First-principles data

Ag2SbAsSe4 (No. 74) by DFT (r2SCAN) → bulk resistivity times mean free path along the axis where the product is largest 201 ×10⁻¹⁶ Ω m²
ordered BeMgSe1.5Te0.5 (No. 160), +2% uniaxial deformation along [1-100] by DFT-PBEsol → calculated direct band gap 0.964 eV